[r2SCAN shifted to the HSE06 gap] Pr6N3S4Cl (Pnma) (remark: 4f levels left out): theoretical onset above band gap = 0.10 eV, onset of direct absorption at 10 per μm = 3.34 eV, direct absorption at 589 nm = 1.1 per μm, efficiency of an ideal solar cell 0.5 μm thick by direct absorption = 19.7 %
[r2SCAN+rVV10 shifted to the HSE06 gap] C14H15N5O6 (Pc): theoretical onset above band gap = 0.09 eV, onset of direct absorption at 10 per μm = 2.70 eV, direct absorption at 589 nm = 0.00 per μm, efficiency of an ideal solar cell 0.5 μm thick by direct absorption = 7.8 %
[r2SCAN+U shifted to the HSE06 gap] BaVO3 (C2221): theoretical onset above band gap = 0.28 eV, onset of direct absorption at 10 per μm = 2.60 eV, direct absorption at 589 nm = 0.00 per μm, efficiency of an ideal solar cell 0.5 μm thick by direct absorption = 13.0 %
[r2SCAN+U+rVV10 shifted to the HSE06 gap] NaTl2TiBr6 (P-1): theoretical onset above band gap = 0.33 eV, onset of direct absorption at 10 per μm = 3.88 eV, direct absorption at 589 nm = 0.00 per μm, efficiency of an ideal solar cell 0.5 μm thick by direct absorption = 3.0 %
[r2SCAN shifted to the HSE06 gap + SOC] cesium potassium lead chloride Cs2KPb2Cl7 (I4/mmm): theoretical onset above band gap = 0.00 eV, onset of direct absorption at 10 per μm = 3.51 eV, direct absorption at 589 nm = 0.00 per μm, efficiency of an ideal solar cell 0.5 μm thick by direct absorption = 18.0 %
[r2SCAN+rVV10 shifted to the HSE06 gap] calcium yttrium silver telluride CaYAgTe3 (Cmcm): theoretical onset above band gap = 0.38 eV, onset of direct absorption at 10 per μm = 2.66 eV, direct absorption at 589 nm = 2.4 per μm, efficiency of an ideal solar cell 0.5 μm thick by direct absorption = 19.4 %
[r2SCAN+rVV10 shifted to the HSE06 gap] Fr2Rh3S4 (Fmmm): theoretical onset above band gap = 0.78 eV, onset of direct absorption at 10 per μm = 2.30 eV, direct absorption at 589 nm = 1.1 per μm, efficiency of an ideal solar cell 0.5 μm thick by direct absorption = 11.0 %
[r2SCAN shifted to the HSE06 gap] silver mercury fluoride AgHg4F10 (C2/m): theoretical onset above band gap = 0.36 eV, onset of direct absorption at 10 per μm = 4.06 eV, direct absorption at 589 nm = 0.00 per μm, efficiency of an ideal solar cell 0.5 μm thick by direct absorption = 5.3 %
[r2SCAN+rVV10 shifted to the HSE06 gap] Ga3AsTeSe2 (Cm): theoretical onset above band gap = 0.73 eV, onset of direct absorption at 10 per μm = 2.63 eV, direct absorption at 589 nm = 2.5 per μm, efficiency of an ideal solar cell 0.5 μm thick by direct absorption = 17.9 %
[r2SCAN shifted to the HSE06 gap] magnesium zinc tungsten nitride MgZnW2N4 (P-3m1): theoretical onset above band gap = 1.31 eV, onset of direct absorption at 10 per μm = 3.05 eV, direct absorption at 589 nm = 0.00 per μm, efficiency of an ideal solar cell 0.5 μm thick by direct absorption = 4.0 %
[r2SCAN shifted to the HSE06 gap] RuTeSe (Fdd2): theoretical onset above band gap = 0.47 eV, onset of direct absorption at 10 per μm = 1.83 eV, direct absorption at 589 nm = 23 per μm, efficiency of an ideal solar cell 0.5 μm thick by direct absorption = 21.9 %
[r2SCAN shifted to the HSE06 gap] KRhTeO6 (P312): theoretical onset above band gap = 0.08 eV, onset of direct absorption at 10 per μm = 1.83 eV, direct absorption at 589 nm = 2.7 per μm, efficiency of an ideal solar cell 0.5 μm thick by direct absorption = 25.7 %
[r2SCAN+rVV10 shifted to the HSE06 gap] potassium calcium zinc phosphide K2CaZnP2 (Ibam): theoretical onset above band gap = 0.39 eV, onset of direct absorption at 10 per μm = 2.67 eV, direct absorption at 589 nm = 0.00 per μm, efficiency of an ideal solar cell 0.5 μm thick by direct absorption = 12.1 %
[r2SCAN+rVV10 shifted to the HSE06 gap] strontium indium sulfide SrIn4S7 (Pmmn): theoretical onset above band gap = 0.49 eV, onset of direct absorption at 10 per μm = 3.41 eV, direct absorption at 589 nm = 0.00 per μm, efficiency of an ideal solar cell 0.5 μm thick by direct absorption = 4.6 %
[r2SCAN shifted to the HSE06 gap] bismuth indium oxide BiInO4 (P2/c): theoretical onset above band gap = 0.07 eV, onset of direct absorption at 10 per μm = 2.68 eV, direct absorption at 589 nm = 6.4 per μm, efficiency of an ideal solar cell 0.5 μm thick by direct absorption = 29.6 %
[r2SCAN+rVV10 shifted to the HSE06 gap] sodium cerium copper chloride Na2CeCuCl8 (P-1): theoretical onset above band gap = 0.11 eV, direct absorption at 589 nm = 0.00 per μm, efficiency of an ideal solar cell 0.5 μm thick by direct absorption = 12.3 %
[r2SCAN+rVV10 shifted to the HSE06 gap] mercury zinc selenide HgZnSe2 (Pna2_1): theoretical onset above band gap = 0.05 eV, onset of direct absorption at 10 per μm = 2.61 eV, direct absorption at 589 nm = 7.2 per μm, efficiency of an ideal solar cell 0.5 μm thick by direct absorption = 30.7 %
[r2SCAN+rVV10 shifted to the HSE06 gap] CuICl (P-1): theoretical onset above band gap = 0.07 eV, onset of direct absorption at 10 per μm = 1.89 eV, efficiency of an ideal solar cell 0.5 μm thick by direct absorption = 25.6 %
[r2SCAN+rVV10 shifted to the HSE06 gap] Ba2SmInSe5 (Cmc21) (remark: 4f levels left out): theoretical onset above band gap = 0.15 eV, onset of direct absorption at 10 per μm = 3.34 eV, direct absorption at 589 nm = 0.84 per μm, efficiency of an ideal solar cell 0.5 μm thick by direct absorption = 19.1 %
[r2SCAN+rVV10 shifted to the HSE06 gap] DyPoBr (Pmmn) (remark: 4f levels left out): theoretical onset above band gap = 1.01 eV, onset of direct absorption at 10 per μm = 2.63 eV, direct absorption at 589 nm = 0.046 per μm, efficiency of an ideal solar cell 0.5 μm thick by direct absorption = 7.8 %
[r2SCAN+rVV10 shifted to the HSE06 gap] calcium cerium copper selenide CaCeCuSe3 (Cmcm): theoretical onset above band gap = 1.43 eV, onset of direct absorption at 10 per μm = 3.76 eV, direct absorption at 589 nm = 0.00 per μm, efficiency of an ideal solar cell 0.5 μm thick by direct absorption = 5.3 %
[r2SCAN+rVV10 shifted to the HSE06 gap] Ba6Rh2AsBr3 (C2/m): theoretical onset above band gap = 0.26 eV, onset of direct absorption at 10 per μm = 1.77 eV, direct absorption at 589 nm = 33 per μm, efficiency of an ideal solar cell 0.5 μm thick by direct absorption = 25.8 %
[r2SCAN shifted to the HSE06 gap] YbAcON (Pca2_1): theoretical onset above band gap = 0.03 eV, onset of direct absorption at 10 per μm = 1.20 eV, direct absorption at 589 nm = 31 per μm, efficiency of an ideal solar cell 0.5 μm thick by direct absorption = 26.9 %
[r2SCAN+rVV10 shifted to the HSE06 gap] C11H11F5O3S (P-1): theoretical onset above band gap = 0.09 eV, onset of direct absorption at 10 per μm = 3.40 eV, direct absorption at 589 nm = 0.00 per μm, efficiency of an ideal solar cell 0.5 μm thick by direct absorption = 1.9 %
[r2SCAN+rVV10 shifted to the HSE06 gap] francium potassium telluride FrKTe5 (Cm): theoretical onset above band gap = 0.33 eV, onset of direct absorption at 10 per μm = 1.36 eV, efficiency of an ideal solar cell 0.5 μm thick by direct absorption = 22.2 %
[r2SCAN+rVV10 shifted to the HSE06 gap] indium aluminum selenide InAlSe3 (C2/m): theoretical onset above band gap = 0.21 eV, onset of direct absorption at 10 per μm = 2.35 eV, direct absorption at 589 nm = 3.0 per μm, efficiency of an ideal solar cell 0.5 μm thick by direct absorption = 23.4 %
[r2SCAN shifted to the HSE06 gap] plutonium sesquioxide (Pu2O3) (P-3m1): theoretical onset above band gap = 0.08 eV, onset of direct absorption at 10 per μm = 2.31 eV, direct absorption at 589 nm = 0.00 per μm, efficiency of an ideal solar cell 0.5 μm thick by direct absorption = 16.7 %
[r2SCAN shifted to the HSE06 gap] sodium aluminum boride NaAlB14 (Imma): theoretical onset above band gap = 0.86 eV, onset of direct absorption at 10 per μm = 3.74 eV, direct absorption at 589 nm = 0.00 per μm, efficiency of an ideal solar cell 0.5 μm thick by direct absorption = 2.7 %
[r2SCAN+U shifted to the HSE06 gap] lutetium chromium oxide LuCrO2 (P2/c): theoretical onset above band gap = 0.72 eV, onset of direct absorption at 10 per μm = 1.18 eV, direct absorption at 589 nm = 39 per μm, efficiency of an ideal solar cell 0.5 μm thick by direct absorption = 6.9 %
[r2SCAN shifted to the HSE06 gap] Sr2ErRuO6 double perovskite (remark: 4f levels left out): theoretical onset above band gap = 0.53 eV, onset of direct absorption at 10 per μm = 3.06 eV, direct absorption at 589 nm = 0.00 per μm, efficiency of an ideal solar cell 0.5 μm thick by direct absorption = 5.8 %
[r2SCAN shifted to the HSE06 gap] thallium dysprosium copper sulfide TlDy2CuS4 (Cmcm) (remark: 4f levels left out): theoretical onset above band gap = 0.57 eV, onset of direct absorption at 10 per μm = 3.64 eV, direct absorption at 589 nm = 0.00 per μm, efficiency of an ideal solar cell 0.5 μm thick by direct absorption = 8.4 %
[r2SCAN shifted to the HSE06 gap] manganese uranium selenide MnUSe3 (Cmcm): theoretical onset above band gap = 0.34 eV, onset of direct absorption at 10 per μm = 1.62 eV, direct absorption at 589 nm = 21 per μm, efficiency of an ideal solar cell 0.5 μm thick by direct absorption = 22.8 %